First-principles data

When SbI3Br2Cl6 (P-1, #2) is calculated with r²SCAN+rVV10, the formation energy from the elements is -0.53 eV/atom.
We ran PBEsol on Sc3MgZr4VTc15 (P3m1, #156) and found that its formation energy from the elements is -0.26 eV/atom.
We ran r2SCAN on CdPtF6 (R-3, #148) (T = 300 K) and found that its lattice thermal conductivity along the a axis within a single 100 nm grain is 2.0 W m⁻¹ K⁻¹, its grain-interior phonon thermal conductivity parallel to b at 100 nm grain size is 2.0 W m⁻¹ K⁻¹ and its intragranular κ_lat along the c axis (grain size 100 nm) is 2.9 W m⁻¹ K⁻¹.
We ran r2SCAN on Ag2ZnSnTe4 (I-4) and found that its computed band-gap energy is 0.41 eV.
We ran r²SCAN and r²SCAN+rVV10 on ZnB2C8N8 (P-3m1, #164) and found that its highest longitudinal-optic (LO) polar mode frequency is 2344 cm-1.
We ran PET-OMat-S (machine-learned potential) on Co2In3 (P-3m1, #164) and found that its formation energy from the elements is 0.06 eV/atom.
We ran vdW-DF3-opt2 on AgBiTe2 (R-3m, #166) (initially P-3m1) (remark: doubtful: it includes the strain energy of another functional's geometry) and found that its formation energy from the elements is -0.13 eV/atom.
When BaCuAgSb2 (P4/nmm, #129) is calculated with r²SCAN+rVV10, the K_0 is 64 GPa.